First-principles data

When the Mössbauer hyperfine parameters of 151Eu in Na4EuGe2Te6 (#5) is calculated with r2SCAN+rVV10, the Eu isomer shift relative to EuF3 is -11.2 mm/s, the Eu quadrupole coupling constant is -2.75 mm/s, the electric field gradient (EFG) Vzz at europium nuclei is -2.18 ×10²¹ V/m² and the quadrupole asymmetry parameter for europium is 0.01. We ran r²SCAN on the Mössbauer hyperfine parameters of 151Eu in EuNi2Si2N (#139) and found that its Eu isomer shift relative to EuF3 is -9.3 mm/s, its Eu quadrupole coupling constant is 7.70 mm/s, its electric field gradient (EFG) Vzz at europium nuclei is 6.13 ×10²¹ V/m² and its quadrupole asymmetry parameter for europium is 0.01. We ran r²SCAN on the Mössbauer hyperfine parameters of 151Eu in europium hydride bromide (EuHBr) (#129) and found that its Eu isomer shift relative to EuF3 is -13.0 mm/s, its Eu quadrupole coupling constant is 6.30 mm/s, its electric field gradient (EFG) Vzz at europium nuclei is 5.01 ×10²¹ V/m² and its quadrupole asymmetry parameter for europium is 0.00. When the 151Eu Mössbauer spectrum of BaEuAu2 (Pmn21) is calculated with r²SCAN, the Eu isomer shift relative to EuF3 is -6.9 mm/s, the Eu quadrupole coupling constant is 9.52 mm/s, the electric field gradient (EFG) Vzz at europium nuclei is 7.58 ×10²¹ V/m² and the quadrupole asymmetry parameter for europium is 0.48. We ran r²SCAN on the Mössbauer hyperfine parameters of 151Eu in CeEuCu4Si4 (#123) and found that its Eu isomer shift relative to EuF3 is -7.1 mm/s, its Eu quadrupole coupling constant is 2.60 mm/s, its electric field gradient (EFG) Vzz at europium nuclei is 2.07 ×10²¹ V/m² and its quadrupole asymmetry parameter for europium is 0.00. We ran r²SCAN on the Mössbauer hyperfine parameters of 151Eu in K2EuSi4O10F (#11) and found that its Eu isomer shift relative to EuF3 is 2.1 mm/s.